Calculated properties

Q: What does hybrid DFT (HSE06) give for ordered Ba1.5Sr0.5YSbO6 (R3, rhombohedral)?
A: The calculated bandgap energy is 5.81 eV.